First-principles data

PBEsol with the coupling to phonons gives Sc2TcIn (P4/mmm, No. 123) a linear specific heat coefficient of 14.62 mJ/(mol K²).